Computed values

orthorhombic ZrTiN2O (Fmm2, No. 42)
functional: r2SCAN+D3(BJ)-ATM
V/N: 15.8 A^3/atom

1L-PtSe2/1L-MoTe2
functional: r2SCAN+rVV10 with HSE06 band edges
conduction band offset E_c(PtSe2) − E_c(MoTe2): -0.271 eV

2H beta-CuSCN
functional: r2SCAN
3d orbital population per Cu atom (occupied states): 9.7
occupied Cu 3d band centre relative to the VBM: -2.06 eV
2p orbital population per C atom (occupied states): 2.2
occupied C 2p band centre relative to the VBM: -5.88 eV
2p orbital population per N atom (occupied states): 3.7
occupied N 2p band centre relative to the VBM: -5.78 eV

1T-TaSe2 (P-3m1)
functional: rev-vdW-DF2
bulk modulus B_0: 43 GPa
measured: TaSe2 (phase not stated): bulk modulus = 44 GPa

amorphous Y2O3, O vacancy
functional: HSE06
remark: this method missed its lab check; a learned potential made the glass; often inside a band
trap level σ over sites (vertical transition +1 → 0, energies from E_v): 0.34 eV

rhombohedral NaNdSe2 (R-3m, No. 166), conduction electrons
functional: HSE06
S at carrier concentration 1e+18 cm⁻³ and T = 600 K: -605 uV/K
S at carrier concentration 1e+19 cm⁻³ and T = 600 K: -408 uV/K
S at carrier concentration 1e+20 cm⁻³ and T = 600 K: -217 uV/K
S at carrier concentration 1e+21 cm⁻³ and T = 600 K: -73 uV/K

monoclinic BaIn2O4 (P2_1/m, No. 11), La substitutional on Ba
functional: r2SCAN with HSE06 band edges
remark: further charges may be stable
charge-state transition level (+/0) referenced to the VBM: 3.67 eV
charge-state transition level (+/0) under the CBM: 0.03 eV

monoclinic FeP5O15 (P2_1/m, No. 11)
functional: r2SCAN+U+rVV10
46 component of the elastic stiffness tensor in Voigt notation: -0.3 GPa

SrLiCuO2 (Imma), 1 + 1 superlattice
functional: rigid-ion Morse (force field)
remark: doubtful: it relaxed to a cell whose proportions differ from the given one's by over 8%
Debye temperature derived from elastic moduli: 341.3 K

Sr4Pt3Bi8 (P-4m2)
functional: r2SCAN+rVV10
Sr 4d partial density of states at the Fermi level per eV per Sr atom: 0.39
Pt 5d partial density of states at the Fermi level per eV per Pt atom: 0.39
Bi 6s partial density of states at the Fermi level per eV per Bi atom: 0.022
Bi 6p partial density of states at the Fermi level per eV per Bi atom: 0.60

tetragonal VIr2Zn (P4/mmm, No. 123), (001)-plane biaxial strain: +2%
functional: r2SCAN
(001) out-of-plane strain: -2.641 %

scheelite ThGeO4
functional: r2SCAN
band gap E_g neglecting spin-orbit coupling (r2SCAN): 4.88 eV

cubic ZrNi4Ag (F-43m, No. 216), +2.4% equibiaxial strain in (001), other strain components zero
functional: r2SCAN
intrinsic resistivity at 300 K: 14.2 μΩ·cm

orthorhombic TaW (Cmmm, No. 65)
functional: r2SCAN
5d orbital population per Ta atom (occupied states): 4.0
occupied Ta 5d band center relative to the Fermi level: -2.05 eV
5d orbital population per W atom (occupied states): 5.0
occupied W 5d band center relative to the Fermi level: -2.22 eV

hexagonal Ti6CuTe2 (P-62m, No. 189)
functional: LDA
remark: doubtful: it includes the strain energy of another functional's geometry
ΔE_f: -0.40 eV/atom

h-BN (P63/mmc), vacancy of N next to interstitial H
functional: HSE06
pairing energy for V_N^{+} + H_i^{+} → (V_N–H_i)^{2+} (positive = bound): -0.04 eV
pairing energy for V_N^{+} + H_i^{-} → (V_N–H_i)^{0} (positive = bound): 3.35 eV
pairing energy for V_N^{0} + H_i^{-} → (V_N–H_i)^{-} (positive = bound): 1.78 eV